{"compound": "bismuth titanium oxide Bi2Ti2O7", "space_group": "P3_1", "system": "(01-13) slab", "method": "DFT (r2SCAN)", "remark": "perhaps lowered by a distortion", "surface formation energy [J/m^2]": 0.8}
{"compound": "(0001) La2 S2 Se1 surface", "space_group": "P-3m1", "method": "DFT (r2SCAN)", "surface formation energy [J/m^2]": 0.5}
{"compound": "vanadium boride VB3", "space_group": "C2/m", "system": "(010) slab, top layer VB3, then VB3", "method": "DFT (r2SCAN)", "surface formation energy [J/m^2]": 3.6}
{"compound": "HgZnS2", "space_group": "Cm", "system": "(010) surface, ending in HgZnS2 over HgZnS2", "method": "DFT (r2SCAN)", "surface formation energy [J/m^2]": 0.3}